DFT results

[HSE06 + SOC] BaCaZnSb2 in Cmc21: undoped conductivity over relaxation time (300 K) = 0.0011 ×10¹⁸ per Ω m s, undoped conductivity over relaxation time (600 K) = 0.098 ×10¹⁸ per Ω m s, undoped conductivity over relaxation time (900 K) = 0.57 ×10¹⁸ per Ω m s